Simulation summary

[PBE0] θ-Al2O3 (space group C2/m), O vacancy: (2+/0) CTL above the VBM = 3.69 eV, acceptor ionization energy (0/-) = 6.91 eV